Computed values

MACE-MPA-0 (machine-learned potential) gives BaIn2Te3Se in C2 a unit cell volume of 533.5 Å³ and a number of formula units Z of 2.
MACE-MPA-0 (machine-learned potential) gives In3GaAlN5 in Cm a cell volume of 243.5 Å³ and a number of formula units Z of 2.
r2SCAN meta-GGA gives β-gallium monosulfide in P6_3/mmc a volume of the conventional unit cell (8 atoms) of 180.5 Å³.
r2SCAN meta-GGA predicts that MgCdZnSe3 in P3m1 has a volume of the conventional unit cell (Z = 1) of 155.4 Å³.
r2SCAN meta-GGA gives MgCd2HgS4 in P3m1 a unit cell volume of 199.3 Å³ and a number of formula units Z of 1.
PET-MAD-S 1.6 (machine-learned potential) predicts that Ti3Mo in Imma (remark: doubtful: it relaxed to a cell whose proportions differ from the given one's by over 8%) has a cell volume V (16 atoms) of 265.6 Å³ and a volume per atom of 16.60 Å³.
HSE06 hybrid DFT predicts that Cd4ZnO5 in R3m has a unit cell volume (hexagonal axes, 30 atoms) of 462.3 Å³.
HSE06+D3 gives Ag2BiSbO2S2 in Imma a unit-cell volume (Z = 4) of 542.7 Å³.
r2SCAN meta-GGA gives LiIrSe2 in P6_3/mmc a unit cell volume of 154.2 Å³, a number of formula units Z of 2 and a volume per atom of 19.27 Å³.
rev-vdW-DF2 predicts that La2SnBr2 in R-3m has a cell volume V (hexagonal axes) of 530.5 Å³, a number of atoms in the cell of 15 and a volume per atom of 35.37 Å³.
PET-MAD-S 1.6+D3(BJ) (machine-learned potential) predicts that Co2GeSi in P2_1 has a cell volume V of 175.9 Å³, a number of atoms in the cell of 16 and a volume per atom of 10.99 Å³.
HSE06 hybrid DFT gives Sr2GaN in Cmcm a unit cell volume (Z = 4) of 397.3 Å³.
HSEsol gives PtSc6Cl10 in P-1 a unit cell volume of 401.9 Å³ and a number of formula units Z of 1.
vdW-DF-cx predicts that spinel iron thiochromite in Fd-3m has a conventional cell volume of 933.0 Å³ and a number of formula units Z of 8.
r2SCAN meta-GGA gives Li2TlPb in Fm-3m a volume of the unit cell (Z = 4) of 342.3 Å³.
r2SCAN meta-GGA gives Ru3Ir in Pmm2 a conventional cell volume of 54.63 Å³ and a number of formula units Z of 1.